Calculated properties

CaSnO3 (Pnma), electrons | HSE06+SOC | Seebeck coefficient at 900 K (doping 1e+18 per cm³) -516 μV/K | Seebeck coefficient at 900 K (doping 1e+19 per cm³) -320 μV/K | Seebeck coefficient at 900 K (doping 1e+20 per cm³) -141 μV/K
Ba2Cu4Zn5(100) surface (C2/m), 10.2 Å thin film | r²SCAN+SOC | work function 2.47 eV
Ta2V3C2N3 (P3m1) | AM05 | density of states within about 0.2 eV of the Fermi level 0.582 states/eV per atom
non-crystalline Ga/Al-doped ZnO (12 cation % Ga and 10 cation % Al) | r²SCAN+rVV10 (remark: a learned potential made the glass) | Cahill-Pohl minimum thermal conductivity at 300 K 0.97 W/(m K) | Cahill-Pohl minimum thermal conductivity at high temperature 1.1 W/(m K) | longitudinal speed of sound 5.24 km/s | transverse speed of sound 2.58 km/s
Li3SbS3 (Pna21) | r2SCAN | vibrational free energy (50 K) 42 meV/atom | vibrational free energy (100 K) 39 meV/atom | vibrational free energy (200 K) 25 meV/atom | vibrational free energy (298 K) 0.0 meV/atom | vibrational free energy (600 K) -115 meV/atom | vibrational free energy (1000 K) -326 meV/atom
CsZn2NpCl8 (R-3) | r²SCAN+rVV10 | energy of formation -1.93 eV per atom
4H-SrMnO3 (P63/mmc) | r2SCAN | mean spins with what they induce (Mn) 2.86 μB
CaPd2PtB (P4mm) | r2SCAN | bulk modulus 143 GPa
SrPt2InSb (P21/m) | r2SCAN | interband ε2 (3 eV) 7.3 | interband ε2 (5 eV) 6.1
Zr2Ga (P-62m) | r2SCAN | bulk modulus 111 GPa
TaVFe2 (P4/mmm) | r2SCAN | nearest neighbours (V–Fe) 2.53 Å | nearest neighbours (Ta–Fe) 2.67 Å
KV6O11 (P21) | r²SCAN+U | volume 10.6 Å³ per atom
SiGe (110) with a Bi overlayer | r²SCAN with HSE06 band edges | electron barrier 0.737 eV | hole barrier 0.297 eV
Cs2TiGe3O9 (P63/m) | r2SCAN (remark: without LO-TO splitting) | top optical phonon 954 cm⁻¹
PaSc2Fe2 (Immm) | r2SCAN | plasma frequency 3.13 eV | rms Fermi velocity 3.60 ×10⁵ m/s | resistivity times mean free path 19.2 ×10⁻¹⁶ Ω m² | lowest plasma frequency 1.48 eV | highest plasma frequency 4.09 eV | resistivity times mean free path along best axis 11.4 ×10⁻¹⁶ Ω m²
Sr2Pd3InGe4 (P-4m2) | r2SCAN | interband ε2 (0.5 eV) 77 | interband ε2 (0.75 eV) 41 | interband ε2 (1 eV) 23 | interband ε2 (1.25 eV) 21 | interband ε2 (1.5 eV) 16 | interband ε2 (2 eV) 12
CaIn2S4 (Cccm), interstitial sulfur, at the allowed chemical potentials that minimize its formation energy | r²SCAN with HSE06 band edges (remark: further charges may be stable) | formation energy with Fermi level at valence band top (charge +4) -0.08 eV | formation energy with Fermi level at valence band top (charge +3) -0.38 eV | formation energy with Fermi level at valence band top (charge +2) -0.60 eV | formation energy with Fermi level at valence band top (charge +1) 0.34 eV | formation energy with Fermi level at valence band top (charge 0) 1.25 eV | formation energy with Fermi level at valence band top (charge -1) 3.64 eV
HfCoGe2 (P4/nmm) | r2SCAN (remark: metallic, and in good metals electrons carry most of the heat) | bulk over shear modulus 1.70 | longitudinal sound speed 4.80 km/s | transverse sound speed 2.75 km/s | mean sound speed 3.06 km/s | Debye temperature 363 K | minimum lattice thermal conductivity 0.91 W/(m K)
Pt5In2 (Cccm), (110) surface | r2SCAN | surface energy 1.33 J/m²
olivine-type Mg2SiS4 (Pnma), sulfur monovacancy, 8d: 0.17, 0.52, 0.25 | r²SCAN with HSE06 band edges (remark: further charges may be stable) | transition level above valence band (+2/+1) 1.38 eV | transition level below conduction band (+2/+1) 2.65 eV | transition level above valence band (+1/0) 1.73 eV | transition level below conduction band (+1/0) 2.30 eV
Hf3TiRh4As4 (P-43m) | PBEsol | longitudinal speed of sound in a polycrystal 4.960 km/s | transverse speed of sound in a polycrystal 2.449 km/s | elastic Debye temperature 314.0 K
Ta5Ag3 (C2/m), (010)-plane biaxial strain: -0.8% | r2SCAN | volume 17.6 Å³ per atom
Pd3Au2AgSn6(100) surface (C2/m), 6.6 Å thin film | PBEsol | work function 4.56 eV
NbSnPtS6 (P3m1), at 2 GPa | r²SCAN+rVV10 | change in volume -4.809 %
LiZr2(AsO4)3 (R-3c) | r2SCAN (remark: has imaginary modes) | most imaginary phonon frequency -93 cm-1 | highest phonon frequency 1035 cm-1 | highest longitudinal phonon frequency at gamma 1035 cm-1
Sb2S3 (R-3m) | HSE06+SOC | undoped Seebeck coefficient with scattering by density of states (600 K) -511 μV/K | undoped Seebeck coefficient with scattering by density of states (900 K) -378 μV/K
C10H4Cl2N2S (P-1), at 1.5 GPa | rVV10 | computed band gap 1.29 eV
CsCd3Br7 (C2/m) | HSE06 | computed band gap 3.03 eV
YMg3Co8 (R3m) | r2SCAN | states at the Fermi level 0.78 per eV per atom
V2PdC (P63/mmc) | r2SCAN | mean Bader charge (V) 1.31 e | mean Bader charge (Pd) -0.83 e | mean Bader charge (C) -1.80 e
Ba6As2SeS (P21/c) | r²SCAN+rVV10 | energy of formation -1.57 eV per atom
SrIrPt (Imma) | r2SCAN | mean field temperature 43 K | Curie Weiss temperature 43 K | magnon bandwidth 273 meV